DFT results

Within r²SCAN+rVV10, Cd2MgTe3 (101) [Cc] (outermost layer Cd2MgTe3, subsurface Cd2MgTe3, from the bulk band edges) is found to have a surface electron affinity of 3.97 eV.
NpIrSn [Amm2] was studied in r2SCAN, where its formation energy equals -0.76 eV atom⁻¹.